First-principles data

We ran DFT (r2SCAN) on PtMgBa (Pnma) and found that its unscreened free-electron (Drude) plasma energy is 3.16 eV, its minimum principal-axis bare plasma energy ħω_p,min is 2.90 eV, its lowest plasmon energy is 7.11 eV, its localized surface plasmon resonance quality factor −ε1/ε2 at 633 nm is 0.53, its solar energy absorption of an opaque layer is 43 % and its visible light transmittance of a 10 nm film is 43 %.

We ran r²SCAN+rVV10 on K2MgPu2Se6 (C2/m) and found that its me* along b is 9.1 mₑ and its a-axis electron effective mass is 11 mₑ.

We ran DFT (r2SCAN) on Cu2HgSnS4 (I-42m) and found that its volume is 21.3 Å3/atom.

When ErTb3Li4S8 (R-3m) is calculated with DFT (r2SCAN), the energy above the convex hull is 1 meV/atom and the D_calc is 4.72 g/cm³.

We ran r²SCAN+rVV10 on Rh(111)/CaWO4(001) (remark: this method failed a lab check: a work of adhesion's change between two substrates) and found that its interface separation energy is 0.820 J/m^2, its W_adh (upper limit 2 × metal surface energy) is 0.822 J/m^2 and its wetting angle is 134 deg.

When VSnCrO6 (P4_2nm) is calculated with r²SCAN+U, the average on-site force constant of Cr is 332 N/m, the average on-site force constant of Sn is 397 N/m, the average on-site force constant of V is 320 N/m and the average on-site force constant of O is 224 N/m.

We ran r²SCAN+rVV10 on P21/m ZrSe3(001) on P21/m HfSe3(001) and found that its work of separation per unit area is 0.35 J/m^2, its shortest interfacial contact distance is 3.83 Å and its interface dipole is 0.01 eV.

When holes in BaCaZnSb2 (Cmc21) is calculated with HSE06 + SOC, the Seebeck coefficient at 600 K and a carrier concentration of 1e+18 cm⁻³ is 244 uV/K, the Seebeck coefficient at 600 K and a carrier concentration of 1e+19 cm⁻³ is 274 uV/K and the Seebeck coefficient at 600 K and a carrier concentration of 1e+20 cm⁻³ is 130 uV/K.

We ran DFT-PBEsol on CaBa2O3 (C2/c) (+2.4% shear strain between [001] and [010]) and found that its frequency of the lowest Γ-point optical mode (negative values denote imaginary frequencies) is 43.78 cm-1, its direction-averaged optical dielectric constant is 4.070 and its static refractive index n(0) averaged over directions is 2.018.

We ran DFT (r2SCAN) on InZnMgCa (F-43m) and found that its volume-specific absorption cross-section σ_abs/V of a small sphere in H₂O (400–700 nm) is 20 μm²/μm³ and its volume-specific absorption cross-section σ_abs/V of a small sphere in H₂O (700–1350 nm) is 2.9 μm²/μm³.

We ran DFT (r2SCAN) on SrP7 (P2_1/c) and found that its effective mass of electrons is 0.92 mₑ.

We ran DFT (r2SCAN) on alpha-ReCsO4 and found that its average electronic dielectric constant is 2.52.